r2SCAN meta-GGA gives Rb3SrP2O8 in C2/m a splitting between the highest spin-up and highest spin-down valence states of 0.22 eV.